Task: estimate the DFT-PBEsol result for Mn3Fe (space group I4/mmm) (remark: doubtful).
Answer: unit-cell volume (16 atoms) 167.8 Å³

Task: estimate the DFT-PBEsol result for Ca4MnFeN4 (space group Cm) (remark: not the ground state).
Answer: unit-cell volume (20 atoms) 296.0 Å³ and volume per atom 14.80 Å³

Task: estimate the optB86b-vdW result for copper cobalt tin sulfide (Cu2CoSnS4) (space group I-42m, #121).
Answer: unit-cell volume (16 atoms) 307.7 Å³

Task: estimate the DFT-PBE result for NaZrS2 (space group P63/mmc, #194).
Answer: unit-cell volume (8 atoms) 161.7 Å³

Q: What does TM give for HfPt2 (space group I4/mmm, #139)?
A: The unit-cell volume (6 atoms) is 100.9 Å³ and the volume per atom is 16.82 Å³.

Task: estimate the DFT (r2SCAN) result for NiCu6Sn (space group Pmmn, #59).
Answer: unit-cell volume (64 atoms) 810.2 Å³

Q: What does DFT-PBEsol give for PbAg2AlSe4 (space group I222, #23)?
A: The unit-cell volume (Z = 2) is 375.6 Å³.

Q: What does DFT (r2SCAN) give for Mn5Ga2Al (space group I4/mmm, #139)?
A: The unit-cell volume (16 atoms) is 224.5 Å³.